Calculated properties

Q: What does r2SCAN give for Pa5Zn (C2/m)?
A: The ρ is 14.69 g/cm3, the energy relative to competing phases is 18 meV atom⁻¹, the cohesive energy per atom is 5.57 eV/atom and the electronic DOS g(E_F) is 1.30 per eV per atom.

Q: What does r2SCAN give for Sr5SnNb36O96 (C2)?
A: The ρ is 5.04 g/cm3, the energy relative to competing phases is 18 meV atom⁻¹ and the cohesive energy per atom is 6.67 eV/atom.

Q: What does PBEsol give for Ag6PO5Br (F-43m)?
A: The ρ is 6.719 g/cm3, the average nearest-neighbor distance is 2.067 angstrom, the lattice parameter along the a axis is 9.392 angstrom and the average Ag-site bond length (3 nearest neighbors) is 2.270 angstrom.

Q: What does r2SCAN+U give for Mg(VO)2(PO4)2 (P2_1/c)?
A: The ρ is 3.40 g/cm3 and the energy relative to competing phases is 5 meV atom⁻¹.